According to HSE06+D3(BJ), Hf₃S₅Se [R3, No. 146] has a volume of the unit cell (hexagonal axes, Z = 3) of 585.9 Å³.
At the LDA level, GaIn₄Sb₅ [Imm2, No. 44] shows a volume of the unit cell of 650.1 Å³ and a number of formula units Z of 2.
At the r2SCAN level, Ba6Y3Cu9O20 [P-1] shows a volume of the unit cell (38 atoms) of 525.2 Å³.
According to rVV10, SnScSbTe₄ [R3m, No. 160] has a volume of the unit cell (hexagonal axes) of 686.1 Å³ and a number of atoms in the cell of 21.
According to r2SCAN+rVV10, In₄AuCs [P4/nmm, No. 129] has a volume of the unit cell of 360.8 Å³ and a number of formula units Z of 2.
According to r2SCAN, TlCs₄Cl₅ [I4, No. 79] has a volume of the unit cell of 821.1 Å³ and a number of formula units Z of 2.
According to r2SCAN, CuMgVO₅H [P2₁2₁2₁, No. 19] has a volume of the unit cell of 374.4 Å³, a number of formula units Z of 4 and a volume per atom of 10.40 Å³.
According to PET-OMat-S (machine-learned potential), AlB₄As₅ [R3m, No. 160] has a volume of the unit cell (hexagonal axes) of 469.3 Å³ and a number of formula units Z of 3.
At the PET-MAD-S 1.6 (machine-learned potential) level, β-molybdenum monoboride shows a volume of the unit cell (8 atoms) of 82.52 Å³.
At the PBE level, W₃Nb₃C₅ [Cm, No. 8] shows a volume of the unit cell (22 atoms) of 257.5 Å³ and a volume per atom of 11.71 Å³.
According to PET-OMat-S (machine-learned potential), Sn₂TlHf₄ [Cmmm, No. 65] has a volume of the unit cell of 313.1 Å³ and a number of atoms in the cell of 14.
At the r2SCAN level, Ca₂AsCl [R3̄m, No. 166] shows a volume of the unit cell (hexagonal axes) of 319.8 Å³, a number of atoms in the cell of 12 and a volume per atom of 26.65 Å³.
At the PBEsol level, BiRh₂Ti₂As [P4̄m2, No. 115] shows a volume of the unit cell of 108.6 Å³ and a number of atoms in the cell of 6.
According to r2SCAN+D3(BJ), bismuth monoiodide [Pm3̄m, No. 221] has a volume of the unit cell (2 atoms) of 64.42 Å³.
According to SevenNet-l3i5 (machine-learned potential), TiZrHf₆As₂ [P4/mmm, No. 123] has a volume of the unit cell of 244.1 Å³ and a number of formula units Z of 1.
At the r2SCAN level, ScCaO₂Cl [C2/m, No. 12] shows a volume of the unit cell of 346.4 Å³ and a number of atoms in the cell of 20.
At the PET-MAD-S 1.6+D3(BJ) (machine-learned potential) level, ScYF₆ [Fm3̄m, No. 225] shows a volume of the unit cell of 585.5 Å³ and a number of formula units Z of 4.
At the r2SCAN level, GaCuPtHf [F4̄3m, No. 216] shows a volume of the unit cell of 249.4 Å³ and a number of atoms in the cell of 16.
According to r2SCAN, Ag₄As [I4/m, No. 87] has a volume of the unit cell of 176.7 Å³ and a number of atoms in the cell of 10.
According to PBEsol, NbSi₇C₈ [P3m1, No. 156] has a volume of the unit cell of 172.6 Å³ and a number of atoms in the cell of 16.
At the r2SCAN level, CuLuSe₂ [P4̄2₁m, No. 113] shows a volume of the unit cell of 176.2 Å³ and a number of formula units Z of 2.
At the HISS+SOC level, CaAuZn2Sn [Fmm2] shows a volume of the unit cell (Z = 4) of 430.0 Å³ and a volume per atom of 21.50 Å³.
According to PBE, cubic zinc(II) sulfide has a volume of the unit cell (Z = 4) of 161.2 Å³.
At the r2SCAN level, ScInAl2O6 [P21/m] shows a volume of the unit cell of 190.8 Å³ and a number of formula units Z of 2.
At the r2SCAN+D3(BJ) level, silicon diselenide [Ibam, No. 72] (remark: doubtful: it relaxed to a cell whose proportions differ from the given one's by over 8%) shows a volume of the unit cell (Z = 4) of 335.6 Å³.
At the PBE level, SrCa2F6 [P-3m1] shows a volume of the unit cell (Z = 1) of 136.0 Å³ and a volume per atom of 15.11 Å³.
According to PET-MAD-S 1.6 (machine-learned potential), In₅N₂As₃ [C2, No. 5] has a volume of the unit cell of 446.8 Å³ and a number of formula units Z of 2.
At the PBE level, NiMoAs₂ [P2₁/m, No. 11] shows a volume of the unit cell of 123.9 Å³, a number of formula units Z of 2 and a volume per atom of 15.49 Å³.
At the PET-MAD-S 1.6 (machine-learned potential) level, lead dihydride [P4₂/mnm, No. 136] (remark: doubtful: it relaxed to a cell whose proportions differ from the given one's by over 8%) shows a volume of the unit cell (6 atoms) of 97.51 Å³ and a volume per atom of 16.25 Å³.
According to r2SCAN, C14 Ni₃Ti₂Si has a volume of the unit cell (12 atoms) of 148.6 Å³ and a volume per atom of 12.38 Å³.
According to r2SCAN+D3(BJ)-ATM, B20 BeAu has a volume of the unit cell (Z = 4) of 102.0 Å³.
At the r2SCAN level, Mg2Pd4InSn [R-3m] shows a volume of the unit cell (hexagonal axes, Z = 3) of 399.6 Å³.